Crystal; Symmetry; Functional; Excess of the least direct gap over the band gap by DD-r2SCANH [eV]
AlN2Sc; No. 26; DD-r2SCANH; 0.02